Formula	Space group	Theory	Remark	E_form [eV atom⁻¹]	experiment
W2CrNaO8	P2/c	r2SCAN+U	-	-2.3	-
Ca8InN4	R-3m	BLYP	-	-1.0	-
IrAl2O5	C2/m	DFT-r2SCAN	-	-2.3	-
anti-B-sesquioxide-type Mg3N2	-	optB88-vdW	doubtful: it includes the strain energy of another functional's geometry	-0.8	Mg3N2 (cubic, Ia-3): formation enthalpy = -461.5 kJ/mol (298 K)